DFT results

Task: estimate the GLLB-SC result for HgCdS₂ (R3m).
Answer: mh* (harmonic average over directions) 0.214 m₀

Q: What does DFT-HSE06 give for SnTiPb₂O₆ (P4mm)?
A: The formation energy per atom is -1.86 eV/atom.

As measured, CdTe (F-43m) has a hole mass of 0.63 m_e.
Task: estimate the DFT-r2SCAN result for zinc-blende CdTe (F4̄3m).
Answer: mh* (harmonic average over directions) 0.206 m₀

Q: What does DFT-r2SCAN give for Hf3Pb (I4/mmm)?
A: The formation energy per atom is -0.08 eV/atom.

Q: What does DFT-PBEsol give for AlScN₂ (R3m) (remark: doubtful)?
A: The electron effective mass m* is 1.76 m₀.

Task: estimate the DFT-r2SCAN result for PdIr₂OsTa₄ (P4/mmm).
Answer: theoretical density 18.34 g/cc, cohesion energy 7.75 eV/atom and DOS(EF) 0.64 per eV per atom

Q: What does r2SCAN, with faces that a learned potential relaxed and DFT didn't give for Nb₂CuLiS₄ (R3̄m) (face: (0 0 1))?
A: The formation energy of a 5 nm nanoparticle from MLIP-relaxed slabs (no DFT relaxation) is -1.035 eV/atom.

Q: What does DFT-r2SCAN give for Eu2Pd5AuH (Pmmm)?
A: The formation energy per atom is -0.57 eV/atom.

Task: estimate the DFT-PBE result for Al₃Ta₅B (P6₃/mcm).
Answer: theoretical density 11.63 g/cc, E_compound − E_competing phases -2 meV per atom, cohesion energy 6.75 eV/atom and DOS(EF) 0.27 per eV per atom

Task: estimate the DFT-HSE06 result for LaKSiS₄ (P2₁).
Answer: theoretical VBM–CBM gap 3.75 eV

Task: estimate the r2SCAN+rVV10 result for Th₅Ca₂Si₁₂ (P6/mmm).
Answer: theoretical density 6.29 g/cc, E_compound − E_competing phases 85 meV per atom, cohesion energy 5.50 eV/atom and DOS(EF) 0.45 per eV per atom

Q: What does DFT-r2SCAN give for MgAl2Te2S2 (P-3m1)?
A: The theoretical lowest direct bandgap is 3.21 eV.